compound & symmetry & method & result \\
\hline
ilmenite-type zinc metagermanate & - & DFT (PBE) & conventional cell volume (hexagonal axes) 310.4 Å³; number of formula units Z 6 \\
LaNi₄Sn₂ & I4/mcm, tetragonal & r2SCAN meta-GGA & conventional cell volume 468.7 Å³; number of atoms in the cell 28 \\
GeNi₂SiTi & Fmm2, orthorhombic & PET-OMat-S (machine-learned potential) & conventional cell volume 270.2 Å³; number of atoms in the cell 20 \\
C₄MoSc₃ & Immm, orthorhombic & r2SCAN meta-GGA & conventional cell volume (Z = 2) 190.9 Å³ \\
GeC3Si16 & P1 & SevenNet-l3i5 (machine-learned potential) & conventional cell volume 342.6 Å³; number of formula units Z 1 \\
Ag₂CuSn & P2₁/m, monoclinic & PET-MAD-S 1.6 (machine-learned potential) & conventional cell volume (8 atoms) 138.5 Å³ \\
Sc2TiNbGe2 & P-4m2 & r2SCAN meta-GGA & conventional cell volume (Z = 1) 112.4 Å³ \\
Br₆Ca₂Mn & R3̄, rhombohedral & DFT-LDA & conventional cell volume (hexagonal axes) 753.5 Å³; number of atoms in the cell 27 \\
Ag₂AuS₄TiTl & P4̄2m, tetragonal & vdW-DF-cx & conventional cell volume (Z = 1) 222.1 Å³ \\
RbNiPF6 & P3 & r2SCAN+rVV10 & conventional cell volume 141.9 Å³; number of atoms in the cell 9 \\
freieslebenite AgPbS₃Sb & - & r2SCAN meta-GGA & conventional cell volume 593.5 Å³; number of formula units Z 4 \\
NaCl-type magnesium selenide & - & PBE+SOC & conventional cell volume 166.8 Å³; number of atoms in the cell 8 \\